DFT results

crystal & symmetry & theory & bulk modulus K [GPa] & observed \\
\hline
orthorhombic ordered Mg0.5Cd0.5Se0.25S0.75 & Imm2, no. 44 & PET-OMAD-S (machine-learned potential) & 74 & - \\
rhombohedral Ga1 Pd1 Pt2 Sc4 & R-3m, no. 166 & r2SCAN & 126 & - \\
monoclinic Bi1 I4 Li1 & P2/m, no. 10 & r2SCAN+rVV10 & 15 & - \\
triclinic Bi6 F8 O5 & P1, no. 1 & r2SCAN & 62 & - \\
hexagonal Pd2 Pt1 Zn3 Zr3 & P-62m, no. 189 & r2SCAN & 145 & - \\
monoclinic B2 C1 Fe2 Y2 & C2/m, no. 12 & r2SCAN & 133 & - \\
orthorhombic Ag1 Al2 La1 Pt2 & Cccm, no. 66 & PBEsol & 134 & - \\
cubic Cu1 Fe1 Rh2 & Fm-3m, no. 225 & r2SCAN & 212 & - \\
monoclinic As2 Ba1 O8 Sn1 & C2/m, no. 12 & r2SCAN & 58 & - \\
BaSrPd2P2 & P-3m1 & r2SCAN & 77 & - \\
body-centered cubic K & - & WC & 3 & bulk modulus 3.2 GPa (bcc, 298 K) \\
tetragonal Ga5 Pd1 Y1 & P4/mmm, no. 123 & r2SCAN & 86 & - \\
tetragonal Cd1 Cu1 Pt2 & P4mm, no. 99 & PET-OMAD-S (machine-learned potential) & 168 & - \\
monoclinic C4 Sc1 Ta2 Ti1 & P2/m, no. 10 & r2SCAN & 270 & - \\
tetragonal ordered Si0.5Ge0.5S2 & I4_1/a, no. 88 & rVV10 & 36 & - \\
Ag5F & P-3m1 & r2SCAN & 101 & - \\
monoclinic Ge1 La2 Ni1 O6 & P2_1/c, no. 14 & r2SCAN+U & 168 & - \\
tetragonal N1 Pt1 Ta1 V2 & P4/mmm, no. 123 & r2SCAN & 242 & - \\
cubic Mg2 Pt1 Zr1 & F-43m, no. 216 & r2SCAN & 110 & - \\
Mn11Fe(PO4)12 & Pm & r2SCAN+U & 50 & - \\
orthorhombic B4 Os1 U1 & Cmmm, no. 65 & r2SCAN & 251 & - \\
anti-Th3P4-type Nd4Sb3 & - & r2SCAN+rVV10 & 67 & - \\
rhombohedral Mg2 Rh3 Sc2 & R-3m, no. 166 & r2SCAN & 100 & - \\
monoclinic B2 Pd5 & C2/c, no. 15 & r2SCAN & 198 & - \\